Computed values

Ta₂IrAl₃ in P4/mmm, #123 | r²SCAN | calculated band gap 0.0 eV
CoZnGa in P4/nmm, #129 | r²SCAN | calculated band gap 0.0 eV